First-principles data

Calculations on Mg2Al2S5 (P-3m1, trigonal) with HSE06 hybrid DFT yield a computed least direct gap of 3.19 eV.
With r2SCAN+rVV10, we obtain for beta-potassium bismuth sulfide a mean on site force constant (K) of 39 N/m, a mean on site force constant (Bi) of 92 N/m and a mean on site force constant (S) of 73 N/m.
With r2SCAN meta-GGA, we obtain for SrPd6Sn4 (P-6m2, hexagonal) an absorption of a small sphere in water (400 to 700 nm) of 21 μm²/μm³ and an absorption of a small sphere in water (700 to 1350 nm) of 5.9 μm²/μm³.
Calculations on fluorite cadmium fluoride (Fm-3m, cubic) (at T = 300 K) with r2SCAN meta-GGA yield a median free path (heat carriers) of 3.4 nm, a median speed (heat carriers) of 2.8 km/s and a median lifetime (heat carriers) of 1.5 ps.